Calculated properties

BaBPO₅ (P3₁21), for T = 300 K by r2SCAN meta-GGA -> median free path (heat carriers) 9.1 nm, median speed (heat carriers) 2.9 km/s, median lifetime (heat carriers) 4.3 ps